Calculations on RaVSi$_2$O$_7$ [I4/mmm] with r2SCAN+U yield a Θ$_{CW}$ of -6.9 K.
Calculations on H$_2$Te$_2$S$_4$ [P1] with r2SCAN+rVV10 yield a V/N of 22.5 Å3/atom.
Calculations on RuIrF$_6$ [R$\bar{3}$] (temp. 300 K) with r²SCAN yield a heat-carrier mean free path (median) of 55 nm, a median group velocity of heat-carrying phonons of 3.2 km/s and a median phonon lifetime (heat-carrying modes) of 15 ps.
With r2SCAN+U, we obtain for Sr$_3$NiInO$_6$ [P2$_1$/c] an electron effective mass of 6.10 m0.
With r2SCAN shifted to the HSE06 gap, we obtain for MnGa2S4 [P-42m] a static refractive index n(0) of 2.31, an electronic dielectric constant of 5.32, a refractive index n (λ = 589 nm) of 2.41, a birefringence in the long-wavelength limit of 0.052, a birefringence (λ = 589 nm) of 0.063 and a photon energy at which the direct absorption coefficient reaches 1 μm⁻¹ of 2.82 eV.
Calculations on AgCuMnCl$_6$ [C2/c] with r2SCAN+U yield a magnetisation μ$_{0M}$ of 0.29 T and a spin polarization at the Fermi level of 100 %.
Calculations on a nanosheet of HfZrV$_2$S$_8$ [C2/m] (1 layer thick) with rVV10 yield a cleavage energy of 0.44 J/m².
Calculations on SrBi$_2$SnO$_6$ [R3] with r²SCAN (remark: elastically unstable) yield an elastic stiffness constant C$_{15}$ of -24.9 GPa.